Computed values

Within r2SCAN, CoPt3Ge4 (Pm) is found to have an elastic modulus c$_{46}$ of -6.7 GPa. Within r2SCAN, monoclinic Pd$_2$CuAu$_4$ (C2/m, monoclinic) is found to have an elastic modulus c$_{46}$ of 4.5 GPa. Within r2SCAN, triclinic CuRuF$_6$ (P$\bar{1}$, triclinic) is found to have an elastic modulus c$_{11}$ of 66.9 GPa, an elastic modulus c$_{12}$ of 6.4 GPa, an elastic modulus c$_{13}$ of 39.7 GPa, an elastic modulus c$_{22}$ of 42.6 GPa, an elastic modulus c$_{23}$ of 24.1 GPa and an elastic modulus c$_{33}$ of 90.7 GPa. Within r2SCAN, BaLaMg2In2 (P-3m1) is found to have an elastic modulus c$_{11}$ of 88.6 GPa, an elastic modulus c$_{12}$ of 17.2 GPa, an elastic modulus c$_{13}$ of 14.6 GPa, an elastic modulus c$_{33}$ of 51.9 GPa, an elastic modulus c$_{44}$ of 18.4 GPa and an elastic modulus c$_{14}$ of -0.2 GPa. Within r2SCAN, monoclinic Ba$_3$SrPa$_2$O$_9$ (C2, monoclinic) is found to have an elastic modulus c$_{46}$ of -3.3 GPa. Within r2SCAN+rVV10, C10H8N2Se (P-1) is found to have an elastic modulus c$_{44}$ of 6.3 GPa, an elastic modulus c$_{55}$ of 12.3 GPa, an elastic modulus c$_{66}$ of 5.8 GPa, an elastic modulus c$_{14}$ of 2.1 GPa, an elastic modulus c$_{15}$ of 3.5 GPa and an elastic modulus c$_{16}$ of 1.9 GPa. orthorhombic VFeSi (Pnma, orthorhombic) was studied in r2SCAN, where its elastic modulus c$_{44}$ equals 117 GPa, its elastic modulus c$_{55}$ equals 88.2 GPa and its elastic modulus c$_{66}$ equals 164 GPa. Within r2SCAN, Yb2Cr2C3 (C2/m) is found to have an elastic modulus c$_{44}$ of 31.7 GPa, an elastic modulus c$_{55}$ of 74.3 GPa, an elastic modulus c$_{66}$ of 82.5 GPa, an elastic modulus c$_{15}$ of -18.7 GPa, an elastic modulus c$_{25}$ of 21.0 GPa and an elastic modulus c$_{35}$ of 19.3 GPa. Within r2SCAN, orthorhombic ScRhIrZn (Pmmm, orthorhombic) is found to have an elastic modulus c$_{44}$ of 75.8 GPa, an elastic modulus c$_{55}$ of 94.8 GPa and an elastic modulus c$_{66}$ of 91.7 GPa. Within r2SCAN, skutterudite FeSb$_3$ is found to have an elastic modulus c$_{11}$ of 159 GPa, an elastic modulus c$_{12}$ of 27.7 GPa and an elastic modulus c$_{44}$ of 42.8 GPa. Within r2SCAN, HfCo6Al5 (Cmmm) is found to have an elastic modulus c$_{11}$ of 337 GPa, an elastic modulus c$_{12}$ of 57.5 GPa, an elastic modulus c$_{13}$ of 107 GPa, an elastic modulus c$_{22}$ of 340 GPa, an elastic modulus c$_{23}$ of 104 GPa and an elastic modulus c$_{33}$ of 334 GPa. monoclinic C$_{12}$H$_{28}$Cd$_3$N$_{30}$O$_2$ (C2, monoclinic) was studied in r2SCAN+rVV10, where its elastic modulus c$_{44}$ equals 11.0 GPa, its elastic modulus c$_{55}$ equals 14.6 GPa, its elastic modulus c$_{66}$ equals 9.8 GPa, its elastic modulus c$_{15}$ equals 2.2 GPa, its elastic modulus c$_{25}$ equals 8.0 GPa and its elastic modulus c$_{35}$ equals -1.9 GPa. Within r2SCAN, tetragonal Ir$_3$ZnGa$_2$ (P4/mmm, tetragonal) is found to have an elastic modulus c$_{11}$ of 376 GPa, an elastic modulus c$_{12}$ of 182 GPa, an elastic modulus c$_{13}$ of 179 GPa, an elastic modulus c$_{33}$ of 367 GPa, an elastic modulus c$_{44}$ of 108 GPa and an elastic modulus c$_{66}$ of 112 GPa. AgZn3 (Cmcm) was studied in r2SCAN, where its elastic modulus c$_{11}$ equals 154 GPa, its elastic modulus c$_{12}$ equals 66.2 GPa, its elastic modulus c$_{13}$ equals 75.0 GPa, its elastic modulus c$_{22}$ equals 138 GPa, its elastic modulus c$_{23}$ equals 77.4 GPa and its elastic modulus c$_{33}$ equals 183 GPa. chopinite Mg$_3$(PO$_4$)$_2$ was studied in r2SCAN, where its elastic modulus c$_{11}$ equals 162 GPa, its elastic modulus c$_{12}$ equals 42.6 GPa, its elastic modulus c$_{13}$ equals 64.3 GPa, its elastic modulus c$_{22}$ equals 221 GPa, its elastic modulus c$_{23}$ equals 55.0 GPa and its elastic modulus c$_{33}$ equals 167 GPa. Within r2SCAN, orthorhombic Cu$_2$HgSiSe$_2$S$_2$ (Fmm2, orthorhombic) is found to have an elastic modulus c$_{44}$ of 34.6 GPa, an elastic modulus c$_{55}$ of 35.3 GPa and an elastic modulus c$_{66}$ of 17.4 GPa.